Simulation summary

When Se on As's site in monoclinic As2Se3 (P21/c) (site 4e at 0.37 0.2 0.76) is calculated with DD-RSH-CAM, the emission width at 300 K (hole capture at charge -1) is 0.37 eV. When CaBe$_{2}$As$_{2}$ (P$\bar{3}$m1) is calculated with HSE06 + spin-orbit coupling, the undoped conductivity over relaxation time (a, 600 K) is 0.00017 ×10¹⁸ per Ω m s, the undoped conductivity over relaxation time (a, 900 K) is 0.013 ×10¹⁸ per Ω m s, the undoped conductivity over relaxation time (c, 600 K) is 5.1e-05 ×10¹⁸ per Ω m s and the undoped conductivity over relaxation time (c, 900 K) is 0.0039 ×10¹⁸ per Ω m s.